Simulation summary

| formula | symmetry | functional | remark | result |
|---|---|---|---|---|
| La1 Rb1 S2 | R-3m, no. 166 | HSE06 hybrid DFT | - | unit-cell volume (hexagonal axes) 369.0 Å³; number of formula units Z 3; volume per atom 30.75 Å³ |
| iron palladium (FePd) | Pm-3m, no. 221 | r2SCAN meta-GGA | not the ground state | unit-cell volume (Z = 1) 28.09 Å³; volume per atom 14.05 Å³ |
| Al1 Ga1 In4 Se4 Te2 | Cm, no. 8 | MACE-MPA-0+D3(BJ) (machine-learned potential) | - | unit-cell volume (24 atoms) 721.0 Å³ |
| Be3 Rh4 Ti1 | P4/mmm, no. 123 | r2SCAN meta-GGA | - | unit-cell volume 92.96 Å³; number of formula units Z 1 |
| Ca1 Ga1 Rh3 Zn1 | P-6m2, no. 187 | r2SCAN meta-GGA | - | unit-cell volume 101.6 Å³; number of formula units Z 1 |
| Cu16 Ge1 S32 Si8 Zn7 | Cm, no. 8 | r2SCANh | - | unit-cell volume (128 atoms) 2323 Å³ |
| Ga1 S9 Sb1 Tb4 | Aea2, no. 41 | rVV10 | - | unit-cell volume (Z = 8) 2718 Å³; volume per atom 22.65 Å³ |
| Fe2 Mn2 N1 | P4/mmm, no. 123 | r2SCAN meta-GGA | - | unit-cell volume (5 atoms) 58.60 Å³ |
| Cu6 Ta1 Ti2 | P6/mmm, no. 191 | GGA-PBEsol | - | unit-cell volume 116.7 Å³; number of atoms in the cell 9; volume per atom 12.96 Å³ |
| Au1 Zn1 | P2_1/m, no. 11 | HSE06 hybrid DFT | - | unit-cell volume 127.4 Å³; number of atoms in the cell 8; volume per atom 15.93 Å³ |
| C4HBr2NO2 | P21/c | r2SCAN+rVV10 | - | unit-cell volume (40 atoms) 599.6 Å³ |
| K2SnBi | Pbcm | r2SCAN+rVV10 | - | unit-cell volume (Z = 4) 582.4 Å³ |
| Pt10CuNi | Imm2 | GGA-PBEsol | - | unit-cell volume 348.7 Å³; number of atoms in the cell 24 |
| Si1 Ta1 Zr1 | P4/nmm, no. 129 | HSE06 hybrid DFT | - | unit-cell volume (6 atoms) 108.2 Å³; volume per atom 18.04 Å³ |
| hafnium disulfide (HfS2) | P2_1/c, no. 14 | GGA-PBEsol | - | unit-cell volume (12 atoms) 233.9 Å³; volume per atom 19.49 Å³ |
| ordered Ge0.5Si0.5O2 | P2_1, no. 4 | GGA-PBEsol | - | unit-cell volume (12 atoms) 177.2 Å³ |
| ordered Hf0.75Ti0.25S2 | P-3m1, no. 164 | PBE+D3(BJ) | - | unit-cell volume 248.0 Å³; number of atoms in the cell 12; volume per atom 20.67 Å³ |
| ordered Ge0.25Si0.75C | Cm, no. 8 | GGA-PBEsol | - | unit-cell volume (16 atoms) 171.5 Å³ |
| TiV8Zn3Ga2C4 | P-6m2 | r2SCAN meta-GGA | - | unit-cell volume (18 atoms) 221.4 Å³ |
| ordered In0.5Ga0.5P0.75As0.25 | Pmm2, no. 25 | r2SCAN meta-GGA | - | unit-cell volume (8 atoms) 188.2 Å³ |
| wurtzite zinc telluride | P6_3mc, no. 186 | PET-MAD-S 1.6 (machine-learned potential) | - | unit-cell volume 114.1 Å³; number of atoms in the cell 4 |
| Sn3CdS4 | Pm-3m | GGA-PBEsol | - | unit-cell volume 180.3 Å³; number of formula units Z 1 |
| Al2 Co4 In1 Mn1 | Pmmm, no. 47 | HSE06 hybrid DFT | doubtful | unit-cell volume 112.1 Å³; number of formula units Z 1 |
| I1 Na2 Ni2 O4 | Cm, no. 8 | r2SCAN meta-GGA | - | unit-cell volume (Z = 4) 543.2 Å³ |